## Ta5Se2 (space group I4/mmm), scheme: MBD-FI, parts: layers
HSE06+TS (on r²SCAN+rVV10's structures) results
interlayer binding energy at the HSE06+TS level: 73.3 meV/Å^2